First-principles data

At the HSE06 + SOC level, electrons in ullmannite-type IrSbSe (P213) shows an absolute Seebeck coefficient S(T = 900 K) at doping level N = 1e+18 cm⁻³ of -805 uV/K, an absolute Seebeck coefficient S(T = 900 K) at doping level N = 1e+19 cm⁻³ of -607 uV/K, an absolute Seebeck coefficient S(T = 900 K) at doping level N = 1e+20 cm⁻³ of -409 uV/K and an absolute Seebeck coefficient S(T = 900 K) at doping level N = 1e+21 cm⁻³ of -215 uV/K.
According to r2SCAN + SOC, holes in Y3Ag3TiS8 (R-3m) (remark: The undoped crystal's own electrons and holes change the coefficient by 10 μV/K or more up to 10¹⁹ per cm³ at 900 K, and the second set's often at heavier doping and lower temperature too. Those values hang on the gap, and on giving electrons and holes the same relaxation time. r2SCAN usually makes a gap too narrow. HSE06 gives these bands a gap of 1.70 eV) has an absolute Seebeck coefficient S(T = 900 K) at doping level N = 1e+18 cm⁻³ of 466 uV/K, an absolute Seebeck coefficient S(T = 900 K) at doping level N = 1e+19 cm⁻³ of 504 uV/K, an absolute Seebeck coefficient S(T = 900 K) at doping level N = 1e+20 cm⁻³ of 335 uV/K and an absolute Seebeck coefficient S(T = 900 K) at doping level N = 1e+21 cm⁻³ of 150 uV/K.
At the r2SCAN + SOC level, CB electrons in α-Bi2O5Se (No. 39) shows an absolute Seebeck coefficient S(T = 900 K) at doping level N = 1e+18 cm⁻³ of -684 uV/K, an absolute Seebeck coefficient S(T = 900 K) at doping level N = 1e+19 cm⁻³ of -486 uV/K, an absolute Seebeck coefficient S(T = 900 K) at doping level N = 1e+20 cm⁻³ of -289 uV/K and an absolute Seebeck coefficient S(T = 900 K) at doping level N = 1e+21 cm⁻³ of -101 uV/K.
At the HSE06 + SOC level, holes in Ca2ZrSnO6 (R3) (remark: The holes are so heavy that they may hop rather than move in bands, which the calculation assumes) shows an absolute Seebeck coefficient S(T = 900 K) at doping level N = 1e+18 cm⁻³ of 926 uV/K, an absolute Seebeck coefficient S(T = 900 K) at doping level N = 1e+19 cm⁻³ of 727 uV/K, an absolute Seebeck coefficient S(T = 900 K) at doping level N = 1e+20 cm⁻³ of 529 uV/K and an absolute Seebeck coefficient S(T = 900 K) at doping level N = 1e+21 cm⁻³ of 332 uV/K.
At the r2SCAN + SOC level, p-type carriers in Bi2O2Se (No. 139) (remark: The undoped crystal's own electrons and holes change the coefficient by 10 μV/K or more up to 10¹⁸ per cm³ at 600 K and up to 10¹⁹ at 900 K, and the second set's often at heavier doping and lower temperature too. Those values, of which some even have their sign reversed, hang on the gap, and on giving electrons and holes the same relaxation time. r2SCAN usually makes a gap too narrow. HSE06 gives these bands a gap of 0.82 eV) shows an absolute Seebeck coefficient S(T = 900 K) at doping level N = 1e+18 cm⁻³ of -115 uV/K, an absolute Seebeck coefficient S(T = 900 K) at doping level N = 1e+19 cm⁻³ of 331 uV/K, an absolute Seebeck coefficient S(T = 900 K) at doping level N = 1e+20 cm⁻³ of 389 uV/K and an absolute Seebeck coefficient S(T = 900 K) at doping level N = 1e+21 cm⁻³ of 207 uV/K.
At the r2SCAN + SOC level, CB electrons in As2H2KO8Sc (No. 15) shows an absolute Seebeck coefficient S(T = 900 K) at doping level N = 1e+18 cm⁻³ of -571 uV/K, an absolute Seebeck coefficient S(T = 900 K) at doping level N = 1e+19 cm⁻³ of -374 uV/K, an absolute Seebeck coefficient S(T = 900 K) at doping level N = 1e+20 cm⁻³ of -187 uV/K and an absolute Seebeck coefficient S(T = 900 K) at doping level N = 1e+21 cm⁻³ of -56 uV/K.
At the r2SCAN + SOC level, CB electrons in GeIrTe (No. 14) (remark: The undoped crystal's own electrons and holes change the coefficient by 10 μV/K or more up to 10¹⁸ per cm³ at 900 K, and the second set's often at heavier doping and lower temperature too. Those values hang on the gap, and on giving electrons and holes the same relaxation time. r2SCAN usually makes a gap too narrow. HSE06 gives these bands a gap of 1.32 eV) shows an absolute Seebeck coefficient S(T = 900 K) at doping level N = 1e+18 cm⁻³ of -366 uV/K, an absolute Seebeck coefficient S(T = 900 K) at doping level N = 1e+19 cm⁻³ of -538 uV/K, an absolute Seebeck coefficient S(T = 900 K) at doping level N = 1e+20 cm⁻³ of -352 uV/K and an absolute Seebeck coefficient S(T = 900 K) at doping level N = 1e+21 cm⁻³ of -177 uV/K.
At the HSE06 + SOC level, CB electrons in AsBi3Te6 (No. 160) shows an absolute Seebeck coefficient S(T = 900 K) at doping level N = 1e+20 cm⁻³ of -108 uV/K.